crystal & space group & theory & result \\
\hline
sulvanite-type Cu3NbSe4 & - & DFT-r2SCAN & unit-cell volume (Z = 1) 181.3 Å³ \\
tetragonal intermetallic PtHg2 & P4/mmm, tetragonal & rVV10 & unit-cell volume (Z = 1) 71.19 Å³ \\
monoclinic intermetallic Sr3MgIn3 & C2/m, monoclinic & DFT-r2SCAN & unit-cell volume 953.7 Å³; number of atoms in the cell 28 \\
Magnéli phase Ti7O13 & - & r2SCAN+U & unit-cell volume 426.0 Å³; number of formula units Z 2 \\
monoclinic lutetium tantalum niobium selenide (Lu2TaNbSe8) & P2, monoclinic & DFT-r2SCAN & unit-cell volume 293.3 Å³; number of formula units Z 1 \\
tetragonal NdSF & P4/nmm, tetragonal & SevenNet-0 (machine-learned potential) & unit-cell volume (6 atoms) 109.2 Å³ \\
rhombohedral lead ruthenium fluoride (PbRuF6) & R-3, rhombohedral & SevenNet-0 (machine-learned potential) & unit-cell volume (hexagonal axes, 24 atoms) 420.5 Å³ \\
tetragonal scheelite BiVO4 & - & DFT-r2SCAN & unit-cell volume 305.0 Å³; number of atoms in the cell 24 \\
trigonal chromium nickel arsenide (CrNiAs2) & P-3m1, trigonal & DFT-r2SCAN & unit-cell volume (4 atoms) 61.40 Å³; volume per atom 15.35 Å³ \\
monoclinic intermetallic V2AgGa & P2_1/m, monoclinic & HSE12s & unit-cell volume (8 atoms) 117.8 Å³ \\
tetragonal manganese gallium hydride (Mn3GaH) & P4mm, tetragonal & DFT-r2SCAN & unit-cell volume 56.15 Å³; number of formula units Z 1 \\
Ti7W5 & Cmmm & DFT-r2SCAN & unit-cell volume (Z = 2) 394.5 Å³ \\
LaTiSi & I4/mmm & DFT-PBE & unit-cell volume (12 atoms) 277.6 Å³ \\
cubic intermetallic CdSnBi2 & Fm-3m, cubic & DFT-r2SCAN & unit-cell volume 459.1 Å³; number of formula units Z 4 \\
orthorhombic tridymite (SiO2) & C222_1, orthorhombic & rigid-ion Morse (force field) & unit-cell volume (Z = 8) 365.1 Å³ \\
monoclinic In3NP2 & Pm, monoclinic & DFT-r2SCAN & unit-cell volume 262.5 Å³; number of atoms in the cell 12; volume per atom 21.88 Å³ \\
tetragonal MgIn2SiN4 & I-42m, tetragonal & DFT-PBEsol & unit-cell volume (Z = 2) 206.5 Å³ \\
tetragonal strontium copper silicide (SrCu2Si2) & I4/mmm, tetragonal & DFT-r2SCAN & unit-cell volume (10 atoms) 172.5 Å³ \\
Sr5CaZn6 & Cmmm & AM05 & unit-cell volume 638.7 Å³; number of atoms in the cell 24 \\
orthorhombic radium osmium oxide (RaOs2O6) & Amm2, orthorhombic & DFT-r2SCAN & unit-cell volume 252.5 Å³; number of atoms in the cell 18 \\
rhombohedral Zr5CN4 & R-3m, rhombohedral & PET-OMat-S (machine-learned potential) & unit-cell volume (hexagonal axes) 370.1 Å³; number of atoms in the cell 30 \\
triclinic C6H8Tl2O4 & P-1, triclinic & r2SCAN+D3(BJ) & unit-cell volume (20 atoms) 211.9 Å³ \\
monoclinic MgB2O4 & Pc, monoclinic & r2SCAN+U & unit-cell volume (Z = 2) 116.5 Å³ \\
rhombohedral copper gold bromide (CuAuBr2) & R-3m, rhombohedral & PET-OMat-S (machine-learned potential) & unit-cell volume (hexagonal axes, 12 atoms) 261.3 Å³; volume per atom 21.77 Å³ \\